First-principles data

Compound	Symmetry	Functional	Remark	Result
K2MnBr4	I4/mmm	GGA-PBEsol	not the ground state	unit cell volume 445.4 Å³; number of formula units Z 2
zinc-blende BeS	F-43m	PET-OMat (a learned potential that was trained on PBE), at its own relaxed structure and not DFT's	-	unit cell volume 116.0 Å³; number of formula units Z 4
tetragonal Ba4Hf2ZrTiS12	I4mm, No. 107	LDA	-	unit cell volume (40 atoms) 922.9 Å³; volume per atom 23.07 Å³
MnFeSe2	P-4m2	rev-vdW-DF2	-	unit cell volume (4 atoms) 72.40 Å³